Computed values

compound	symmetry	functional	result
CaAu3B	P4mm	AM05	unit cell volume (5 atoms) 86.45 Å³
Bi2TeS2	R3m	r2SCAN+D4	unit cell volume (hexagonal axes, Z = 3) 435.6 Å³
BaS3	Cmcm	PET-OMAD-S (machine-learned potential)	unit cell volume 468.1 Å³; number of atoms in the cell 16; volume per atom 29.25 Å³
Ta2Nb3Au	Cmmm	DFT-PBEsol	unit cell volume 208.6 Å³; number of formula units Z 2